First-principles data

Zr3Mo4 (I4/mmm, no. 139) by r2SCAN -> electron population outside the atomic regions per formula unit 0.03